Calculated properties

Calculations on CoAl2Si in P21/m, No. 11 with r2SCAN yield a density of states at the Fermi level of 0.263 per eV per atom.